When copper monoiodide [P3m1] is calculated with r2SCAN+rVV10, the cell volume (12 atoms) is 314.0 Å³.
We ran PBEsol on InAl2Sb3 [I-4m2] and found that its cell volume is 369.4 Å³, its number of formula units Z is 2 and its volume per atom is 30.79 Å³.
We ran LDA on hexagonal trisodium antimonide [P63/mmc] and found that its cell volume is 218.1 Å³, its number of atoms in the cell is 8 and its volume per atom is 27.27 Å³.
When Cu3Ga5Ru [I-4m2] is calculated with CHGNet 0.3.0 (machine-learned potential) (remark: doubtful: it relaxed to a cell whose proportions differ from the given one's by over 8%), the cell volume is 293.8 Å³ and the number of formula units Z is 2.
When InSn4Sb [R-3m] is calculated with r2SCAN, the cell volume (hexagonal axes) is 1248 Å³, the number of atoms in the cell is 36 and the volume per atom is 34.67 Å³.
When CoIrO6Pb [P-31m] is calculated with PBEsol, the cell volume is 213.2 Å³ and the number of atoms in the cell is 18.
We ran PBE on GeO6SiSn [P1] and found that its cell volume is 137.0 Å³ and its number of atoms in the cell is 9.
We ran r2SCAN on B2S4Sr [Cccm] and found that its cell volume (28 atoms) is 549.1 Å³ and its volume per atom is 19.61 Å³.
When MgSe2Zn [P-4m2] is calculated with WC, the cell volume is 96.92 Å³ and the number of formula units Z is 1.
When GeNSc4Sn [Cmcm] is calculated with r2SCAN+D3(BJ), the cell volume (28 atoms) is 533.7 Å³.
We ran WC on Rb3KSe2 [P-4m2] and found that its cell volume is 245.7 Å³ and its number of atoms in the cell is 6.
We ran PBEsol on N6Ta3Zr [P21/m] and found that its cell volume (20 atoms) is 215.8 Å³ and its volume per atom is 10.79 Å³.
When Bi4KNb8Ta14 [P4/mmm] is calculated with r2SCAN, the cell volume is 576.5 Å³ and the number of atoms in the cell is 27.
When Au3In [P-3m1] is calculated with PET-MAD-S 1.6 (machine-learned potential) (remark: doubtful: it relaxed to a cell whose proportions differ from the given one's by over 8%), the cell volume is 77.90 Å³ and the number of atoms in the cell is 4.
When h-ScN [P63/mmc] is calculated with revPBE+D3(BJ)-ATM, the cell volume is 52.63 Å³, the number of formula units Z is 2 and the volume per atom is 13.16 Å³.
We ran r2SCAN+rVV10 on BiS6Sb3 [P21/m] and found that its cell volume is 495.2 Å³ and its number of atoms in the cell is 20.
When AsNSi [P213] is calculated with PBEsol, the cell volume is 143.8 Å³, the number of atoms in the cell is 12 and the volume per atom is 11.98 Å³.
When cadmium(II) telluride is calculated with PBE, the cell volume (8 atoms) is 286.9 Å³.
When BReW [P4/mbm] is calculated with r2SCAN, the cell volume (12 atoms) is 142.2 Å³.
We ran r2SCAN on AsRbSn [P63mc] and found that its cell volume is 202.9 Å³ and its number of formula units Z is 2.
We ran r2SCAN+D3(BJ) on NaHSe [P4/nmm] and found that its cell volume (Z = 2) is 124.1 Å³.
When C4SiTa2Zr [P3m1] is calculated with HSE06, the cell volume is 108.5 Å³ and the number of formula units Z is 1.
When AlLiPdSi [F-43m] is calculated with PBE, the cell volume (Z = 4) is 223.2 Å³ and the volume per atom is 13.95 Å³.
We ran HSE06 on Cd2Mg2O5Zn [Imm2] and found that its cell volume (20 atoms) is 269.2 Å³ and its volume per atom is 13.46 Å³.
We ran MACE-MPA-0 (machine-learned potential) on CNO2Sc4 [I4/mmm] and found that its cell volume (16 atoms) is 185.4 Å³ and its volume per atom is 11.59 Å³.
We ran r2SCAN on PdNiSn2 [P4mm] and found that its cell volume (Z = 1) is 71.87 Å³.
We ran r2SCAN+U on MnTaNbO6 [P42nm] and found that its cell volume (Z = 2) is 212.6 Å³.
We ran r2SCAN on AgLiO2Sr [P-4m2] and found that its cell volume (Z = 4) is 307.0 Å³ and its volume per atom is 15.35 Å³.
We ran r2SCAN+rVV10 on AgBiPd2 [Fm-3m] and found that its cell volume is 285.9 Å³, its number of atoms in the cell is 16 and its volume per atom is 17.87 Å³.
When SSeZn2 [Cm] is calculated with PET-OMat-S (machine-learned potential), the cell volume (8 atoms) is 175.1 Å³ and the volume per atom is 21.88 Å³.
We ran r2SCAN+rVV10 on LaSnO [P4/nmm] and found that its cell volume is 138.7 Å³ and its number of formula units Z is 2.
When fcc elemental iron is calculated with PW91 (remark: not the ground state), the cell volume is 42.58 Å³ and the number of atoms in the cell is 4.